First-principles data

Ag2InGaO4 (P312) | PBEsol+D3 (remark: doubtful: it includes the strain energy of another functional's geometry) | energy difference ΔE with respect to the P-3m1 ordered configuration -28.47 meV per atom